Computed values

Within r2SCAN, NbIrIn (P-62m) is found to have a density of states at the Fermi energy of 0.40 per eV per atom.